LaMo2Si2C [P4/mmm] by DFT (PBEsol) => volume of the unit cell (Z = 1) 95.96 Å³